DFT results

TlYO3 (space group R-3); r²SCAN; energy separation between the two highest valence bands 0.00 eV
Nb₄BaO₁₁ (space group P6₃22, no. 182); r²SCAN; energy separation between the two highest valence bands 0.00 eV
Y2S3 (space group C2/c); r²SCAN+rVV10; energy separation between the two highest valence bands 0.06 eV
C₁₁H₁₁BF₂O₃S (space group P1̄, no. 2); r²SCAN+rVV10; energy separation between the two highest valence bands 0.04 eV
C₆H₁₄N₂O₁₀ (space group P1̄, no. 2); r²SCAN+rVV10; energy separation between the two highest valence bands 0.15 eV
BeN₂H₆Cl₂ (space group P2₁/c, no. 14); r²SCAN+rVV10; energy separation between the two highest valence bands 0.00 eV
BiCaRbI₆ (space group P312, no. 149); r²SCAN+rVV10; energy separation between the two highest valence bands 0.01 eV
C₁₀H₁₆BrCuN₄S₂ (space group C2/c, no. 15); r²SCAN+rVV10; energy separation between the two highest valence bands 0.00 eV
Tm₄O₇BCl (space group P2₁/c, no. 14); r²SCAN; energy separation between the two highest valence bands 0.00 eV
LiNaBrCl (space group P6₃mc, no. 186); r²SCAN+rVV10; energy separation between the two highest valence bands 0.00 eV
CeRb₂Br₄Cl₂ (space group C2/m, no. 12); r²SCAN+rVV10; energy separation between the two highest valence bands 0.17 eV
RbIrTe2 (space group R-3m); r²SCAN+rVV10; energy separation between the two highest valence bands 0.10 eV
(H3O)HSO4 (space group P21/c); r²SCAN+rVV10; energy separation between the two highest valence bands 0.00 eV
C₃₀H₃₆Br₂N₂O₄ (space group P1̄, no. 2); r²SCAN+rVV10; energy separation between the two highest valence bands 0.13 eV
RhAsP (space group P2₁/c, no. 14); r²SCAN; energy separation between the two highest valence bands 0.00 eV
Ag₃CeCl₇ (space group Cm, no. 8); r²SCAN+rVV10; energy separation between the two highest valence bands 0.35 eV
ZnInBrCl2 (space group P21/m); r²SCAN+rVV10; energy separation between the two highest valence bands 0.20 eV
double perovskite HoNaCs₂Cl₆; r²SCAN+rVV10; energy separation between the two highest valence bands 0.00 eV
NbInF₆ (space group R3̄m, no. 166); r²SCAN; energy separation between the two highest valence bands 2.05 eV
TlLiNa₂F₆ (space group P2₁/c, no. 14); r²SCAN; energy separation between the two highest valence bands 0.00 eV